DFT results

Q: What does HSE06 give for rutile-type zirconium(IV) oxide?
A: The total magnetic moment is 0.00 μB per formula unit.

Q: What does r²SCAN give for Mg4S5Zn [R3m]?
A: The net magnetic moment is 0.00 μB per formula unit.

Task: estimate the HSE06 result for iron orthotantalate (FeTaO4) [P2/c].
Answer: magnetic moment 0.00 μB/formula unit

Q: What does r²SCAN give for eta-NV3Zr3?
A: The total magnetic moment is 0.08 μB per formula unit.

Task: estimate the HSE06 result for CsGdS2 [P63/mmc] (remark: other calculations of this phase find no net moment).
Answer: magnetic moment 7.0 μB per formula unit

Task: estimate the r2SCAN+U result for AlCuF7Na2 [Imma].
Answer: total magnetic moment 0.00 μB per formula unit

Q: What does r²SCAN give for Mg2Pd3Y3 [Cmcm]?
A: The magnetic moment is 0.00 μB/formula unit.

Task: estimate the r2SCAN+D4 result for hexagonal GST225.
Answer: total magnetic moment per formula unit 0.00 μB

Task: estimate the PBE result for Mg3NiO4 [Pm-3m] (remark: not the ground state; doubtful).
Answer: magnetic moment per formula unit 1.21 μB

Task: estimate the PBEsol+SOC result for gadolinium disulfide (GdS2) [P21/c] (remark: other calculations of this phase find no net moment).
Answer: total magnetic moment 6.95 μB/formula unit

Task: estimate the PW91 result for Cr2PBi [P-6m2] (remark: another spin order may be lower).
Answer: magnetic moment 5.93 μB/formula unit

Q: What does r²SCAN give for Hf7Pd16RhSn8 [Fm-3m]?
A: The total magnetic moment is 0.00 μB per formula unit.

Task: estimate the r2SCAN+rVV10 result for AsGaNi2 [Pmn21].
Answer: net magnetic moment 0.00 μB/formula unit

Q: What does r²SCAN give for LaGdO2Te [I4mm]?
A: The net magnetic moment is 0.00 μB/formula unit.

Task: estimate the r2SCAN+rVV10 result for Tl2BiSbTe4 [P2/m].
Answer: total magnetic moment 0.00 μB per formula unit

Q: What does rev-vdW-DF2 give for KTlO [C2/m]?
A: The total spin moment is 0.00 μB per formula unit.

Task: estimate the r²SCAN result for Er2LuC2 [P63/mmc] (remark: 4f moments left out).
Answer: net moment 0.00 μB/formula unit

Task: estimate the vdW-DF-cx result for O5Pb2TiZn [I4mm].
Answer: magnetic moment 0.00 μB per formula unit

Task: estimate the r²SCAN result for Ta2NbC2 [C2/c].
Answer: magnetic moment per formula unit 0.00 μB

Q: What does r²SCAN give for GeMnTb [Pnma] (remark: 4f moments left out)?
A: The net moment is 0.00 μB/formula unit.

Task: estimate the r2SCAN+U+rVV10 result for CoF7Mo [P21].
Answer: total magnetic moment per formula unit 0.00 μB

Q: What does PBEsol give for CsTe3Zr2 [P-6m2]?
A: The net magnetic moment is 0.00 μB/formula unit.

Task: estimate the BEEF-vdW result for CrFeCoSi [F-43m].
Answer: total spin moment per formula unit 3.0 μB

Task: estimate the r²SCAN result for Mo7ReW [C2/m].
Answer: net moment 0.00 μB/formula unit